At the PBEsol level, zirconium tantalum germanide (Zr₅TaGe₄) in P4/m (+1% biaxial strain parallel to (001)) shows a volume of 18.6 Å³ per atom.